First-principles data

Compound  Symmetry  Functional  Remark  Result
CaAu8In2  C2/m  DFT (r2SCAN)  -  cell volume (Z = 2) 418.0 Å³
VNiP$_2$  No. 62  DFT (r2SCAN)  -  volume of the conventional unit cell 195.7 Å³; number of formula units Z 4
Ga$_3$TeSe$_2$  No. 8  PBE+D3(BJ)  -  cell volume (24 atoms) 633.7 Å³
skutterudite IrP$_3$  -  DFT (PBEsol)  -  unit cell volume 513.8 Å³; number of formula units Z 8
Na3InCl6  R3  DFT (r2SCAN)  -  cell volume V (hexagonal axes) 748.3 Å³; number of formula units Z 3
TaMoSeSTe$_2$  No. 156  rev-vdW-DF2  -  volume of the conventional unit cell 136.6 Å³; number of formula units Z 1; volume per atom 22.77 Å³
Zr$_6$C  No. 162  DFT (PBEsol)  -  conventional cell volume (7 atoms) 143.1 Å³
CoBr2  I-42d  DFT (r2SCAN)  -  conventional cell volume 360.0 Å³; number of formula units Z 4; volume per atom 30.00 Å³
GdB$_2$C$_2$  No. 127  DFT (r2SCAN)  -  unit-cell volume (10 atoms) 104.7 Å³
Sn$_2$GeC  No. 24  DFT (PBEsol)  -  conventional cell volume 335.2 Å³; number of formula units Z 4; volume per atom 20.95 Å³
Na$_2$ZrF$_6$  No. 162  DFT (r2SCAN)  -  cell volume V 124.3 Å³; number of formula units Z 1
Tl$_3$Sc$_5$O$_{12}$  No. 1  DFT (r2SCAN)  -  cell volume (Z = 2) 519.6 Å³; volume per atom 12.99 Å³
Ca$_3$Pt$_3$CdPb  No. 166  DFT (r2SCAN)  doubtful: it relaxed to a cell whose proportions differ from the given one's by over 8%  cell volume V (hexagonal axes) 584.3 Å³; number of atoms in the cell 24; volume per atom 24.35 Å³
Ti$_3$Ru  No. 71  DFT (PBEsol)  -  cell volume 121.7 Å³; number of atoms in the cell 8
Ba2AuSb  Fm-3m  DFT (r2SCAN)  -  unit cell volume (Z = 4) 564.6 Å³; volume per atom 35.29 Å³
YTlGeBr$_6$  No. 149  DFT (r2SCAN)  -  volume of the conventional unit cell 325.7 Å³; number of formula units Z 1; volume per atom 36.19 Å³
CdZn3O4  P3m1  MACE-MPA-0 (machine-learned potential)  -  volume of the conventional unit cell 107.7 Å³; number of formula units Z 1
B3 BeSe  -  DFT (PBE)  -  volume of the conventional unit cell (8 atoms) 139.4 Å³
K₂PdI₄  P4/mmm, no. 123  DFT (r2SCAN)  -  volume of the conventional unit cell (7 atoms) 298.3 Å³
RhWO$_5$  No. 51  MACE-MPA-0 (machine-learned potential)  -  unit cell volume (14 atoms) 168.0 Å³
smithsonite (ZnCO3)  R-3c  optB86b-vdW  -  unit cell volume (hexagonal axes, Z = 6) 283.8 Å³; volume per atom 9.460 Å³
Sr2ZnGeS5  Pbca  DFT (r2SCAN)  -  unit cell volume 1696 Å³; number of atoms in the cell 72; volume per atom 23.56 Å³
Al$_2$InN$_3$  No. 164  optB88-vdW  -  conventional cell volume 60.88 Å³; number of formula units Z 1
C$_8$O$_4$Te$_2$  No. 58  HSE06+D3  -  unit cell volume (28 atoms) 476.0 Å³